* LaTa₂Fe₉ (#166): r2SCAN ρλ along the worst axis 20.3 ×10⁻¹⁶ Ω m², spin polarisation of the current 13 %
* HT-YbPdSb: r2SCAN Yb 5d electron count per atom (filled states) 1.9, Yb 4f electron count per atom (filled states) 13.7, mean energy of the filled ytterbium 4f states measured from the Fermi level -0.27 eV, Pd 4d electron count per atom (filled states) 9.3, mean energy of the filled palladium 4d states measured from the Fermi level -3.22 eV, Sb 5s electron count per atom (filled states) 1.4
* Cu₂SnS₂Te (#44): PBEsol cell volume per atom 22.0 Å³/atom
* NaLiWO₄ (#82): HSE06 calculated bandgap 6.62 eV
* YbRh₃B₂ (#191): r2SCAN magnetic moment 0.00 Bohr magnetons per atom
* Sn₇Te₁₀ (#166): r²SCAN+rVV10 interband part of Im ε(ω) at a photon energy of 3 eV 22, interband part of Im ε(ω) at a photon energy of 5 eV 4.7
* FePt₉Zn₂ (#123): r2SCAN (remark: metallic, and in good metals electrons carry most of the heat) B/G 2.93, v_l 4.37 km/s, shear sound velocity 2.12 km/s, average sound velocity 2.38 km/s, θ_Debye 289 K, minimum lattice thermal conductivity 0.80 W/(m K)
* Ag₅VO₄F₂ (#38): r2SCAN energy above the convex hull 24 meV per atom, cohesive energy per atom 3.88 eV/atom, calculated density 6.69 g/cc